Simulation summary

r2SCAN predicts that LaGaAl (space group C2/m) has an absorption cross section per unit volume of a small sphere in water from 400 to 700 nm of 12 μm²/μm³ and an absorption cross section per unit volume of a small sphere in water from 700 to 1350 nm of 4.5 μm²/μm³. r2SCAN predicts that HfCoRhPt (space group Pmmm) has an absorption cross section per unit volume of a small sphere in water from 400 to 700 nm of 8.0 μm²/μm³ and an absorption cross section per unit volume of a small sphere in water from 700 to 1350 nm of 4.2 μm²/μm³.